DFT results

| compound | symmetry | theory | result |
|---|---|---|---|
| GaAlPSb | R3m, No. 160 | MACE-MPA-0 (machine-learned potential) | cell volume V (hexagonal axes, 12 atoms) 302.4 Å³; volume per atom 25.20 Å³ |
| Al4PAs3 | Pmm2, No. 25 | PET-OMat-S (machine-learned potential) | cell volume V 182.7 Å³; number of formula units Z 1 |
| U2Zr | P6/mmm, No. 191 | DFT-r2SCAN | cell volume (Z = 1) 61.75 Å³; volume per atom 20.58 Å³ |
| NdAuGe | P63mc | DFT-r2SCAN | conventional cell volume (6 atoms) 136.4 Å³; volume per atom 22.73 Å³ |
| Ga3AlP2As2 | Fmm2, No. 42 | GFN1-xTB (tight binding) | volume of the unit cell 1453 Å³; number of atoms in the cell 64; volume per atom 22.70 Å³ |
| ZrRuPdSi2 | I-4m2, No. 119 | r2SCAN-L | volume of the unit cell (Z = 2) 156.3 Å³ |
| SeO2Cl2 | Fdd2 | r2SCAN+D3(BJ) | cell volume V 896.6 Å³; number of atoms in the cell 40; volume per atom 22.41 Å³ |
| NaFe2Zn2As3 | P2/c, No. 13 | DFT-r2SCAN | volume of the unit cell (Z = 2) 304.3 Å³; volume per atom 19.02 Å³ |
| RbBaH3 | P4/nmm, No. 129 | DFT-r2SCAN | volume of the unit cell (Z = 2) 216.8 Å³; volume per atom 21.68 Å³ |
| RbH2SI | Pmma, No. 51 | DFT-PBEsol | unit cell volume (10 atoms) 311.7 Å³ |
| NiAuSn2 | P-3m1, No. 164 | OFR2 | unit cell volume (4 atoms) 76.91 Å³ |
| titanium monosulfide (TiS) | Pnma, No. 62 | DFT-r2SCAN | cell volume V 121.5 Å³; number of formula units Z 4 |